First-principles data

crystal, symmetry, case, functional, calculated energy gap [eV]
Cs2Ga2BrCl5, P1, +2% biaxial strain in the (001) plane, HSE12s, 4.8
CrMnV4, "P4/mmm, no. 123", "+2.4% biaxial strain in the (100) plane, other dimensions held", r2SCAN, 0.0